Calculated properties

## Hf4GaO8 in F-43m, -1.5% biaxial strain in the (001) plane
r²SCAN results
density of states within about 0.4 eV of the Fermi level: 0.220 states/eV per atom
energy relative to the unstrained cell: 2.674 meV/atom
mean in-plane stress, positive in tension: -1.653 GPa

## MgHfPtPd in F-43m
GGA-PBEsol results
lowest optical phonon at the zone centre (negative if imaginary): 92.49 cm⁻¹

## Br6MnPb in No. 162
HSE results
calculated band gap: 0.8 eV

## C3Nb4Zn in No. 194
r²SCAN results
plasma frequency: 1.56 eV
rms Fermi velocity: 2.86 ×10⁵ m/s
resistivity times mean free path: 63.3 ×10⁻¹⁶ Ω m²
lowest plasma frequency: 1.08 eV
highest plasma frequency: 1.76 eV
resistivity times mean free path along best axis: 49.2 ×10⁻¹⁶ Ω m²

## AuCsSe3Si in No. 12
r2SCAN+rVV10 results
field gradient Vzz (Cs): 8.25 ×10²¹ V/m²
field gradient's asymmetry (Cs): 0.11
quadrupole coupling size (Cs): 0.684 MHz
highest NQR line (Cs): 0.146 MHz
field gradient Vzz (Si): -2.32 ×10²¹ V/m²
field gradient's asymmetry (Si): 0.89

## MoNbTa2Te8 in No. 44
r2SCAN+rVV10 results
net moment: 0.0 μB/atom

## Cr4F11O in No. 1
r2SCAN+U results
energy of formation: -2.9 eV/atom

## monoclinic HfO2 in P21/c, Sn on Hf's site next to interstitial N
r²SCAN results
remark: Sn_Hf–N_i(+5) may not be converged
transition level above valence band (+5/+3): -0.51 eV

## CoGa2V in No. 123
PET-OMat-S (machine-learned potential) results
bulk modulus: 152 GPa

## Ga2Pt2ScZn2 in No. 166, neutral antisite Zn on the Sc sublattice, calculated in a cell of 28 atoms
GGA-PBEsol results
density of states within about 0.4 eV of the Fermi level: 0.386 states/eV per atom

## Ag2Br6MnTl in No. 146
r2SCAN+U+rVV10 results
sizes of spin moments (with spin-orbit coupling, Mn): 4.55 μB

## Wadsley–Roth Nb9O25V
r²SCAN results
remark: has imaginary modes
most imaginary phonon frequency: -137 cm-1
highest phonon frequency: 1024 cm-1
highest longitudinal phonon frequency at gamma: 1004 cm-1